Ba2ZrSnO6 (Fm-3m, #225) was studied in HSE06, where its lowest optical phonon at the zone centre (negative if imaginary) equals 76.62 cm⁻¹. La2Cu5Si3 (Ibam, #72) was studied in r²SCAN, where its colour CIELAB (L*) equals 71, its colour CIELAB (a*) equals 5, its colour CIELAB (b*) equals 0.00 and its colour CIELAB (C*) equals 5.